Simulation summary

Sr2V2O7 (C2/m), O vacancy, site 2c at 0 0 0.5; DD-RSH-CAM (remark: further charges may be stable); double donor level (+/2+) above E_v: 3.94 eV; donor level (0/+) above E_v: 6.72 eV
orthorhombic strontium pyroniobate (Cmc21, No. 36); DFT (r2SCAN); B_0: 110 GPa
tetragonal LaMgPd2Zn (I-4m2, No. 119); hybrid DFT (HSE06); theoretical energy band gap: 0.00 eV
MgPd4Au3 (I4/mmm); DFT (r2SCAN); average volume per atom: 16.0 Å³ per atom
tetragonal ZrPd5Zn (P4/mmm, No. 123); DFT (r2SCAN); plasma frequency ω_p: 4.32 eV; root mean square (RMS) electron velocity on the Fermi surface: 5.78 ×10⁵ m/s; resistivity–mean free path product (ρλ): 16.1 ×10⁻¹⁶ Ω m²; plasma frequency along the direction where it is lowest: 4.17 eV; highest plasma frequency ω_p in any direction: 4.38 eV; electrical resistivity times electron mean free path (ρ·λ) for transport along the best axis: 15.6 ×10⁻¹⁶ Ω m²
cubic Ca6ZrO8 (Fm-3m, No. 225), at 600 K; DFT (r2SCAN); median phonon MFP for thermal transport: 28 nm; median group velocity of heat-carrying phonons: 4.3 km s⁻¹; median lifetime of heat-carrying phonons: 5.0 ps
Na3Cr3SnS8 (R-3m); DFT (r2SCAN); conduction-band effective mass parallel to the ab plane: 0.39 m₀; electron effective mass along c: 1.8 m₀
amorphous SiO2/largely crystalline HfO2 with an oxide layer of 75% P and 25% Ge; r2SCAN with HSE06's opening (remark: a learned potential made the glass); theoretical slab E_g: 4.747 eV